DFT results

crystal; space group; functional; result
monoclinic Pb₄SnSe₅; C2/m, #12; DFT-LDA; "unit-cell volume (20 atoms) 535.1 Å³; volume per atom 26.75 Å³"
tetragonal Zr₃PdZn₂; P4/mmm, #123; r2SCAN meta-GGA; "unit-cell volume 110.5 Å³; number of formula units Z 1"
Al6TeSe5; C2/m; DFT-LDA; "unit-cell volume 484.2 Å³; number of atoms in the cell 24"
trigonal Ti₄In₂CO; P3̄m1, #164; r2SCAN meta-GGA; "unit-cell volume 117.4 Å³; number of atoms in the cell 8"